First-principles data

Na2MgCl4 (space group Pbam, orthorhombic) by DFT (r2SCAN) → electrons per atom (filled shells, Cl 3p) 5.8, band centre from the valence band top (filled shells, Cl 3p) -1.17 eV